First-principles data

Crystal & Symmetry & Method & Energy above hull (E$_{hull}$) [meV per atom] & Atomization energy per atom [eV atom⁻¹] & Crystallographic density D$_x$ [g cm⁻³] & ΔE$_f$ with SOC [eV atom⁻¹] \\
\hline
Na2MgPt2O6 & C2/m & DFT (r2SCAN) & 0.0 & 4.42 & 7.05 & -1.506 \\